We ran r²SCAN with HSE06 band edges on La on Bi's site in LaBiO4 (C2/c) and found that its zero-phonon line (ZPL) for hole capture at q = -2 is 1.38 eV, its relaxation energy E_rel (hole capture, initial charge -2) is 0.41 eV, its classical barrier for nonradiative hole capture in charge state -2 is 0.56 eV and its PL band maximum ħω_max for radiative capture of a VBM hole in charge state -2 is 0.97 eV.
When LaPdPtAl (R3m) is calculated with r²SCAN, the average Bader charge of La is 1.60 e, the average Bader charge of Pd is -1.25 e, the average Bader charge of Pt is -2.06 e and the average Bader charge of Al is 1.71 e.
When NaSr3MoO6 (C2/c, #15) is calculated with r²SCAN+U, the Curie transition temperature is 7.5 K, the mean-field critical temperature is 9.7 K, the ΘCW is 9.7 K, the spin wave (SW) bandwidth WSW is 8.5 meV, the Dsw is 30 meV Å² and the exchange stiffness constant Aex is 0.08 pJ/m.
We ran r²SCAN with HSE06 band edges on crystalline HfTi on a-HfO2, with 7 O/nm² at the interface (remark: a learned potential made the glass; doubtful) and found that its p-SBH is 4.429 eV.
When Mg2Cr3TiS8 (R-3m, #166) is calculated with r²SCAN with spin–orbit coupling, the mL(Cr) with spins along the c direction is -0.019 μ_B, the mL(Ti) with spins along the c direction is -0.003 μ_B, the m_orb(Cr) for M ∥ a is -0.019 μ_B and the m_orb(Ti) for M ∥ a is -0.019 μ_B.
We ran HSE on the germanium 3d5/2 core state in Ag2CdGeS4 (Pmn21, #31) and found that its binding energy relative to the valence band maximum is 29.69 eV.
When ScPt2Pd (P4/mmm, #123) is calculated with r²SCAN, the average volume per atom is 15.7 Å3/atom.
We ran r²SCAN on Bi2Ti4O11 (C2/m, #12) (under uniaxial strain of -0.5% in the [010] direction) and found that its minimum optical phonon frequency ω_min at the Γ point (imaginary modes negative) is -45.75 1/cm.